First-principles data

V2MoSe4S2 (P3m1) by HSE06 hybrid DFT => high-frequency dielectric constant ε∞ 13.9, optical refractive index 3.73, n_max − n_min 1.901, reflectance R (hν < Eg) 0.333, optical polarizability 35.3 Å³ per formula unit
Ni₂GaSeS₂ (P1) by r2SCAN meta-GGA (remark: without LO-TO splitting) => highest Γ-point phonon frequency 368 cm⁻¹
Mg₃Au₄Al₄ (Immm) by r2SCAN meta-GGA => elastic stiffness constant C11 118 GPa, elastic stiffness constant C12 78.7 GPa, elastic stiffness constant C13 85.1 GPa, elastic stiffness constant C22 147 GPa, elastic stiffness constant C23 69.6 GPa, elastic stiffness constant C33 127 GPa
Ca₂WO₅ (P2₁/c), free carriers (electrons) by HSE06 with spin–orbit coupling => S at carrier concentration 1e+18 cm⁻³ and T = 900 K -799 μV/K, S at carrier concentration 1e+19 cm⁻³ and T = 900 K -601 μV/K, S at carrier concentration 1e+20 cm⁻³ and T = 900 K -402 μV/K, S at carrier concentration 1e+21 cm⁻³ and T = 900 K -202 μV/K